DFT-r2SCAN run on WZr3N6 (Ibca) finished: shear modulus = 107 GPa, Young's modulus = 278 GPa
DFT-r2SCAN run on Al2AuKTe3Se (I41/acd) finished: shear modulus = 10 GPa, Young's modulus = 27 GPa